formula, system, method, remark, result, experimental value
NaCl-type NdTe (100)/rock-salt MgO (100) contact, -, r2SCAN+rVV10 with HSE06 band edges, this method failed a lab check: a barrier's change between two metals on one substrate; 4f levels left out, Schottky barrier Φ_n 3.15 eV; Schottky barrier Φ_p 3.54 eV, -
Fm-3m NiSi2(111) on Cm AlGa3N4(010) [wurtzite (11-20)], -, r2SCAN+rVV10 with HSE06 band edges, this method failed a lab check: a barrier's change between two metals on one substrate, Schottky barrier Φ_n 1.12 eV; Schottky barrier Φ_p 2.61 eV, -
Al (111) contact to single-layer MoSSe (S side down), -, r2SCAN+rVV10 with HSE06 band edges, "this method failed a lab check: a barrier's change between two contacts, against spectra", Schottky barrier Φ_n 0.288 eV; Schottky barrier Φ_p 1.659 eV, -
Fm-3m Au(100) on P-43m Cu3TaTe4(100), -, r2SCAN+rVV10 with HSE06 band edges, this method failed a lab check: a barrier's change between two metals on one substrate, Schottky barrier Φ_n 0.784 eV; Schottky barrier Φ_p 0.849 eV, -
Pm-3m YbHg(110) on P2/c MgWO4(110), -, r2SCAN+rVV10 with HSE06 band edges, this method failed a lab check: a barrier's change between two metals on one substrate, Schottky barrier Φ_n 0.341 eV; Schottky barrier Φ_p 4.47 eV, -
cubic LaCd (100)/stannite Cu2CdSnTe4 (001) contact, -, r2SCAN+rVV10 with HSE06 band edges, this method failed a lab check: a barrier's change between two metals on one substrate, Schottky barrier Φ_n 0.48 eV; Schottky barrier Φ_p 0.04 eV, -
hexagonal La10Si8O3 (10-10)/rhombohedral LiCoO2 (0001) contact, -, r2SCAN+rVV10 with HSE06 band edges, this method failed a lab check: a barrier's change between two metals on one substrate, Schottky barrier Φ_n 0.72 eV; Schottky barrier Φ_p 3.53 eV, -
P4/mmm MnIr(112) on Fm-3m Mg2Sn(110), -, r2SCAN+rVV10 with HSE06 band edges, this method failed a lab check: a barrier's change between two metals on one substrate, Schottky barrier Φ_n 0.13 eV; Schottky barrier Φ_p -0.09 eV, -
a-Y0.6B0.4O1.29N0.14 deposited on 4H-SiC, -, r2SCAN with hybrid band edges, a learned potential made the glass; this method failed a lab check: barrier for electrons, CBO (barrier for electrons) 0.971 eV, -
fcc Rh (110)/cubic MgSe2 (110) contact, -, r2SCAN+rVV10 with HSE06 band edges, this method failed a lab check: a barrier's change between two metals on one substrate, Schottky barrier Φ_n 1.52 eV; Schottky barrier Φ_p 1.15 eV, -
"Mo3Si contact on Si (100), with interfacial Zn", -, r2SCAN with HSE06 band edges, this method failed its lab check, Schottky barrier Φ_n 0.54 eV; Schottky barrier Φ_p 0.58 eV, -
monoclinic Ta2Se3 (10-1)/orthorhombic RbO (001) contact, -, r2SCAN+rVV10 with HSE06 band edges, this method failed a lab check: a barrier's change between two metals on one substrate, Schottky barrier Φ_n 2.66 eV; Schottky barrier Φ_p 0.84 eV, -
Ir (110) contact to single-layer MoS2, -, r2SCAN+rVV10 with HSE06 band edges, "this method failed a lab check: a barrier's change between two contacts, against spectra", Schottky barrier Φ_n 0.899 eV; Schottky barrier Φ_p 1.178 eV, -
Im-3m Cs(110) on F-43m BP(110), -, r2SCAN+rVV10 with HSE06 band edges, this method failed a lab check: a barrier's change between two metals on one substrate, Schottky barrier Φ_n 0.62 eV; Schottky barrier Φ_p 1.33 eV, -
amorphous Al0.7Ga0.3O1.09N0.27 on Ge, -, r2SCAN with hybrid band edges, a learned potential made the glass; this method failed its lab check, CBO (barrier for electrons) 1.652 eV; VBO (barrier for holes) 2.66 eV, -
YPO4 (100)–Ag (001) interface, -, r2SCAN+rVV10 with HSE06 band edges, -, Schottky barrier Φ_n 3.41 eV, -
"PtSi(001)/Si(001), H interstitial at the interface", at a coverage of 0.84 × 10¹⁴ atoms cm⁻², DFT-HSE06, another sort of site lies lower; an idealized interface; the same calculation in r2SCAN failed its lab check, electron Schottky barrier height 0.94 eV; Schottky barrier height for holes 0.21 eV, -
"Sc5Si3 contact on Si (100), with interfacial B", -, r2SCAN with HSE06 band edges, this method failed its lab check, Schottky barrier Φ_n 0.18 eV; Schottky barrier Φ_p 0.94 eV, -
α-Ti3AlC2 (0001)/monoclinic GaTe (20-1) contact, -, r2SCAN+rVV10 with HSE06 band edges, this method failed a lab check: a barrier's change between two metals on one substrate, Schottky barrier Φ_n 1.28 eV; Schottky barrier Φ_p 0.37 eV, -
Pt3Te4 contact on 6H-SiC (000-1), -, r2SCAN with HSE06 band edges, this method failed its lab check, Schottky barrier Φ_n 1.31 eV; Schottky barrier Φ_p 1.60 eV, -
MgF2 (110)–Cu (001) interface, -, r2SCAN+rVV10 with HSE06 band edges, -, Schottky barrier Φ_n 2.79 eV, -
NiAl contact on InP (100), -, r2SCAN with HSE06 band edges, this method failed a lab check: a barrier's change between two contacts on one III–V crystal; this method failed a lab check: a barrier's change between two nitrides or other such compounds on Si or Ge, Schottky barrier Φ_n 0.37 eV; Schottky barrier Φ_p 0.97 eV, -
SrSnO3 (001)–Ni (111) interface, -, r2SCAN+rVV10 with HSE06 band edges, -, Schottky barrier Φ_n 0.288 eV, -
cubic Fe (111)/cubic CaF2 (111) contact, -, r2SCAN+rVV10 with HSE06 band edges, this method failed a lab check: a barrier's change between two metals on one substrate, Schottky barrier Φ_n 2.96 eV; Schottky barrier Φ_p 6.53 eV, -
Fm-3m Al(110) on P-3m1 Ac2O3(01-11), -, r2SCAN+rVV10 with HSE06 band edges, this method failed a lab check: a barrier's change between two metals on one substrate, Schottky barrier Φ_n 1.48 eV; Schottky barrier Φ_p 3.41 eV, -
YGa2 contact on SiGe (110), -, r2SCAN with HSE06 band edges, this method failed its lab check, Schottky barrier Φ_n 0.61 eV; Schottky barrier Φ_p 0.43 eV, -
C15 YRh2 (110)/monoclinic ZrSe3 (001) contact, -, r2SCAN+rVV10 with HSE06 band edges, this method failed a lab check: a barrier's change between two metals on one substrate, Schottky barrier Φ_n 0.03 eV; Schottky barrier Φ_p 0.92 eV, -
Cu contact on GaN (10-10), -, r2SCAN with HSE06 band edges, this method failed its lab check, Schottky barrier Φ_n 1.29 eV; Schottky barrier Φ_p 1.87 eV, Cu on GaN: Schottky barrier for electrons = 0.85 eV (XPS)
orthorhombic CoB (110)/triclinic Ca2V2O7 (001) contact, -, r2SCAN+rVV10 with HSE06 band edges, this method failed a lab check: a barrier's change between two metals on one substrate, Schottky barrier Φ_n 0.74 eV; Schottky barrier Φ_p 3.77 eV, -
monolayer α-In2Se3 (tetrahedral In down) on Sb(0001), -, r2SCAN+rVV10 with HSE06 band edges, "this method failed a lab check: a barrier's change between two contacts, against spectra", Schottky barrier Φ_n 0.205 eV; Schottky barrier Φ_p 1.332 eV, -
B2 TiTc (100)/cubic CdTe (100) contact, -, r2SCAN+rVV10 with HSE06 band edges, this method failed a lab check: a barrier's change between two metals on one substrate, Schottky barrier Φ_n 0.32 eV; Schottky barrier Φ_p 0.97 eV, -
Fm-3m LaSb(100) on Fm-3m CdF2(111), -, r2SCAN+rVV10 with HSE06 band edges, this method failed a lab check: a barrier's change between two metals on one substrate, Schottky barrier Φ_n 0.330 eV; Schottky barrier Φ_p 4.89 eV, -